compound & space group & method & result \\
\hline
BeCdGe2As4 & I-4 & LDA & unit cell volume (Z = 2) 345.6 Å³ \\
Cd$_{2}$Sn$_{2}$BiSb$_{3}$ & C2 & PBEsol & unit cell volume (Z = 2) 559.7 Å³ \\
Lu$_{12}$AuTa$_{3}$O$_{28}$ & P$\bar{1}$ & r2SCANh & volume of the unit cell 551.8 Å³; number of atoms in the cell 44 \\
Ti$_{6}$C$_{2}$O & P4$_{2}$/mnm & HSE06 & unit cell volume (18 atoms) 226.0 Å³ \\
WMoO5 & I4mm & PET-MAD-S 1.6 (machine-learned potential) & cell volume V 246.1 Å³; number of atoms in the cell 14 \\
Na$_{2}$TlLuO$_{4}$ & P2/c & r2SCAN & conventional cell volume (16 atoms) 209.0 Å³; volume per atom 13.06 Å³ \\
Ra2MgF6 & P-3m1 & r2SCAN & unit cell volume (Z = 1) 137.6 Å³ \\
Bi$_{2}$InN$_{3}$ & P$\bar{3}$m1 & PET-OMat-S (machine-learned potential) & volume of the unit cell (Z = 1) 93.93 Å³ \\
Hf$_{2}$LiGa & Fm$\bar{3}$m & LDA & unit cell volume 271.0 Å³; number of atoms in the cell 16 \\
Ba3P4O13 & P1 & r2SCAN & volume of the conventional unit cell (Z = 1) 305.2 Å³ \\
Na$_{3}$LiSe$_{2}$ & P$\bar{4}$m2 & MACE-MPA-0 (machine-learned potential) & unit cell volume 149.8 Å³; number of formula units Z 1 \\
LaRuIrAsP & C222$_{1}$ & r2SCAN & unit cell volume 374.6 Å³; number of formula units Z 4 \\